DFT results

Task: estimate the r2SCAN with HSE06 band edges result for aluminum incorporated on the zinc sublattice (AlZn) in Mg6CdZnO8 in P4/mmm, #123 (remark: further charges may be stable).
Answer: charge-state transition level (+/0) referenced to the VBM 2.94 eV and charge-state transition level (+/0) under the CBM 0.02 eV

Q: What does r2SCAN with HSE06 band edges give for aluminum incorporated on the hafnium sublattice (AlHf) in MgHf2O5 in Cmcm, #63 (remark: further charges may be stable)?
A: The charge-state transition level (+/−) referenced to the VBM is 1.53 eV and the charge-state transition level (+/−) under the CBM is 4.92 eV.

Task: estimate the HSE result for sulfur incorporated on the oxygen sublattice (SO) in B-type yttria (position 2a, x/a = 0, y/b = 0, z/c = 0) (remark: further charges may be stable).
Answer: charge-state transition level (4+/0) referenced to the VBM 1.03 eV, charge-state transition level (4+/0) under the CBM 4.57 eV, charge-state transition level (0/−) referenced to the VBM 5.39 eV, charge-state transition level (0/−) under the CBM 0.22 eV, charge-state transition level (−/2−) referenced to the VBM 5.46 eV and charge-state transition level (−/2−) under the CBM 0.14 eV

Task: estimate the r2SCAN with HSE06 band edges result for a phosphorus-site vacancy (VP) in Ca3InP3 in Pnma, #62 (4c (0.25, 0.25, 0.63)) (remark: further charges may be stable).
Answer: charge-state transition level (3+/+) referenced to the VBM 0.15 eV, charge-state transition level (3+/+) under the CBM 1.52 eV, charge-state transition level (+/0) referenced to the VBM 1.63 eV and charge-state transition level (+/0) under the CBM 0.05 eV

Task: estimate the r2SCAN+rVV10 with HSE06 band edges result for Dy on Au's site in Au3NbTe4 in P-43m (remark: 4f levels left out).
Answer: charge-state transition level (2+/+) referenced to the VBM 0.22 eV, charge-state transition level (2+/+) under the CBM 1.35 eV, charge-state transition level (+/0) referenced to the VBM 0.80 eV and charge-state transition level (+/0) under the CBM 0.77 eV

Q: What does r²SCAN give for a pair made of a hafnium-site vacancy and fluorine incorporated on the oxygen sublattice (VHf–FO) in hafnia (HfO2) in Pca21, #29 (remark: F_O–v_Hf can rearrange into a lower defect)?
A: The charge-state transition level (−/3−) referenced to the VBM is 0.84 eV.

Q: What does HSE give for a tungsten-on-indium antisite (WIn) in CuInW2O8 in C2/c, #15?
A: The charge-state transition level (3+/2+) referenced to the VBM is 0.03 eV, the charge-state transition level (3+/2+) under the CBM is 1.65 eV, the charge-state transition level (2+/+) referenced to the VBM is 0.45 eV, the charge-state transition level (2+/+) under the CBM is 1.23 eV, the charge-state transition level (+/0) referenced to the VBM is 0.94 eV and the charge-state transition level (+/0) under the CBM is 0.74 eV.

Q: What does r2SCAN+rVV10 with HSE06 band edges give for antimony incorporated on the germanium sublattice (SbGe) in ZnInGeAs3 in Cm, #8?
A: The charge-state transition level (+/0) referenced to the VBM is 0.30 eV and the charge-state transition level (+/0) under the CBM is 0.00 eV.

Q: What does r2SCAN with HSE06 band edges give for nitrogen incorporated on the oxygen sublattice (NO) in BaY2Si2O7F2 in P-1, #2 (Wyckoff site 2i, x = 0.32, y = 0.07, z = 0.35)?
A: The charge-state transition level (+/0) referenced to the VBM is 1.35 eV, the charge-state transition level (+/0) under the CBM is 5.58 eV, the charge-state transition level (0/−) referenced to the VBM is 2.25 eV and the charge-state transition level (0/−) under the CBM is 4.68 eV.

Q: What does HSE give for phosphorus incorporated on the silicon sublattice (PSi) in Cu2MgSiSe2S2 in Fmm2, #42?
A: The charge-state transition level (+/0) referenced to the VBM is 1.45 eV, the charge-state transition level (+/0) under the CBM is 0.96 eV, the charge-state transition level (0/−) referenced to the VBM is 1.55 eV and the charge-state transition level (0/−) under the CBM is 0.85 eV.

Q: What does HSE give for a native thallium interstitial (Tl_i) in TlCd(NO2)3 in R3, #146?
A: The charge-state transition level (+/0) referenced to the VBM is 2.69 eV and the charge-state transition level (+/0) under the CBM is 1.16 eV.

Q: What does r2SCAN with HSE06 band edges give for Ag on Mg's site in AgMgGaF6 in P-31c (remark: further charges may be stable)?
A: The charge-state transition level (0/−) referenced to the VBM is 1.66 eV, the charge-state transition level (0/−) under the CBM is 2.90 eV, the charge-state transition level (−/3−) referenced to the VBM is 4.48 eV and the charge-state transition level (−/3−) under the CBM is 0.08 eV.

Q: What does r2SCAN with HSE06 band edges give for nitrogen incorporated on the oxygen sublattice (NO) in lithium hafnate (Li2HfO3) in C2/c, #15 (4c (0.25, 0.25, 0)) (remark: further charges may be stable)?
A: The charge-state transition level (+/0) referenced to the VBM is 1.55 eV, the charge-state transition level (+/0) under the CBM is 4.47 eV, the charge-state transition level (0/−) referenced to the VBM is 2.12 eV and the charge-state transition level (0/−) under the CBM is 3.90 eV.

Q: What does HSE give for lithium incorporated on the zinc sublattice (LiZn) in petedunnite (CaZnSi2O6) in C2/c, #15 (remark: further charges may be stable)?
A: The charge-state transition level (0/−) referenced to the VBM is 0.68 eV and the charge-state transition level (0/−) under the CBM is 5.49 eV.

Task: estimate the HSE result for fluorine incorporated on the tellurium sublattice (FTe) in Cu2ZnSiTe3S in Cm, #8 (position 2a, x/a = 0.62, y/b = 0, z/c = 0.21).
Answer: charge-state transition level (+/0) referenced to the VBM 1.08 eV and charge-state transition level (+/0) under the CBM 0.02 eV

Q: What does HSE give for aluminum incorporated on the arsenic sublattice (AlAs) in As2SO6 in P21212, #18 (remark: further charges may be stable)?
A: The charge-state transition level (0/−) referenced to the VBM is 3.89 eV, the charge-state transition level (0/−) under the CBM is 1.91 eV, the charge-state transition level (−/2−) referenced to the VBM is 4.52 eV and the charge-state transition level (−/2−) under the CBM is 1.27 eV.

Q: What does r2SCAN+rVV10 with HSE06 band edges give for a platinum-site vacancy (VPt) in antifluorite potassium hexachloroplatinate(IV)?
A: The charge-state transition level (−/2−) referenced to the VBM is 2.61 eV and the charge-state transition level (−/2−) under the CBM is 0.45 eV.

Task: estimate the r2SCAN with HSE06 band edges result for nitrogen incorporated on the sulfur sublattice (NS) in Rb2Cu2TiS4 in P42/mcm, #132.
Answer: charge-state transition level (+/0) referenced to the VBM 0.36 eV, charge-state transition level (+/0) under the CBM 2.28 eV, charge-state transition level (0/−) referenced to the VBM 1.23 eV and charge-state transition level (0/−) under the CBM 1.41 eV

Q: What does r2SCAN with HSE06 band edges give for Ho on Ca's site in CaCuN in P42/mmc (remark: further charges may be stable; 4f levels left out)?
A: The charge-state transition level (+/0) referenced to the VBM is 1.37 eV and the charge-state transition level (+/0) under the CBM is 0.01 eV.

Q: What does r2SCAN with HSE06 band edges give for Ge vacancy in Mg2GeSiN4 in Pmn21?
A: The charge-state transition level (−/2−) referenced to the VBM is 2.39 eV, the charge-state transition level (−/2−) under the CBM is 1.58 eV, the charge-state transition level (3−/4−) referenced to the VBM is 3.54 eV and the charge-state transition level (3−/4−) under the CBM is 0.43 eV.

Q: What does HSE give for Se vacancy in YSc3Se6 in P21/m (site 2e at 0.45 0.25 0.11) (remark: further charges may be stable)?
A: The charge-state transition level (2+/+) referenced to the VBM is 1.06 eV, the charge-state transition level (2+/+) under the CBM is 0.11 eV, the charge-state transition level (+/0) referenced to the VBM is 1.14 eV and the charge-state transition level (+/0) under the CBM is 0.03 eV.

Task: estimate the r2SCAN with HSE06 band edges result for nitrogen incorporated on the oxygen sublattice (NO) in tetragonal erbium phosphate (remark: 4f levels left out).
Answer: charge-state transition level (+/0) referenced to the VBM 1.43 eV, charge-state transition level (+/0) under the CBM 6.65 eV, charge-state transition level (0/−) referenced to the VBM 2.89 eV and charge-state transition level (0/−) under the CBM 5.20 eV

Q: What does r²SCAN give for a pair made of a gallium-site vacancy and magnesium incorporated on the gallium sublattice (VGa–MgGa) in α-gallium nitride (remark: Mg_Ga–v_Ga(-4) may not be converged; Mg_Ga–v_Ga can rearrange into a lower defect)?
A: The charge-state transition level (3−/4−) referenced to the VBM is 2.56 eV.

Task: estimate the DD-RSH-CAM result for lithium incorporated on the zinc sublattice (LiZn) in Mg2HgZnS4 in I-42m, #121.
Answer: charge-state transition level (+/−) referenced to the VBM 1.26 eV and charge-state transition level (+/−) under the CBM 2.26 eV

Q: What does r2SCAN with HSE06 band edges give for F on O's site in Sr2ZnPdO5 in Cmc21 (site 4a at 0 0.36 0.68)?
A: The charge-state transition level (+/0) referenced to the VBM is 1.32 eV and the charge-state transition level (+/0) under the CBM is 0.59 eV.

Q: What does r2SCAN+rVV10 with HSE06 band edges give for Sr on K's site in KF·2H2O in Pmc21?
A: The charge-state transition level (+/−) referenced to the VBM is 5.86 eV and the charge-state transition level (+/−) under the CBM is 1.42 eV.

Q: What does HSE give for a pair made of calcium incorporated on the aluminum sublattice and calcium incorporated on the aluminum sublattice (CaAl–CaAl) in wurtzite aluminum nitride?
A: The charge-state transition level (2+/+) referenced to the VBM is 0.08 eV, the charge-state transition level (2+/+) under the CBM is 5.52 eV, the charge-state transition level (+/0) referenced to the VBM is 0.56 eV, the charge-state transition level (+/0) under the CBM is 5.04 eV, the charge-state transition level (0/−) referenced to the VBM is 1.01 eV and the charge-state transition level (0/−) under the CBM is 4.59 eV.

Q: What does DD-RSH-CAM give for a selenium-site vacancy (VSe) in aluminum selenide (Al2Se3) in Cc, #9 (position 4a, x/a = 0.36, y/b = 0.41, z/c = 0.12) (remark: further charges may be stable)?
A: The charge-state transition level (2+/0) referenced to the VBM is 1.27 eV and the charge-state transition level (2+/0) under the CBM is 2.23 eV.

Q: What does HSE give for sulfur incorporated on the oxygen site (SO) in a-Si-N-O (40 at.% N and 20 at.% O, balance Si) (arithmetic mean over sites) (remark: this method failed its lab check in oxides; a learned potential made the glass; often metastable)?
A: The charge-state transition level (2+/+) referenced to the VBM is -0.32 eV, the charge-state transition level (2+/+) under the CBM is 5.00 eV, the charge-state transition level (2+/0) referenced to the VBM is 0.00 eV and the charge-state transition level (2+/0) under the CBM is 4.69 eV.

Task: estimate the DD-RSH-CAM result for a native sodium interstitial (Na_i) in NaBaP3O9 in P212121, #19 (remark: further charges may be stable).
Answer: charge-state transition level (+/0) referenced to the VBM 8.46 eV and charge-state transition level (+/0) under the CBM 1.97 eV

Q: What does PBE0 give for a pair made of carbon incorporated on the oxygen sublattice and aluminum incorporated on the gallium sublattice (CO–AlGa) in monoclinic gallium(III) oxide?
A: The charge-state transition level (0/−) referenced to the VBM is 4.14 eV and the charge-state transition level (−/2−) referenced to the VBM is 4.32 eV.

Task: estimate the r2SCAN with HSE06 band edges result for Al vacancy in wurtzite AlAs in P63mc (remark: further charges may be stable).
Answer: charge-state transition level (3+/0) referenced to the VBM 0.45 eV, charge-state transition level (3+/0) under the CBM 1.94 eV, charge-state transition level (0/−) referenced to the VBM 0.57 eV, charge-state transition level (0/−) under the CBM 1.82 eV, charge-state transition level (2−/3−) referenced to the VBM 1.50 eV and charge-state transition level (2−/3−) under the CBM 0.89 eV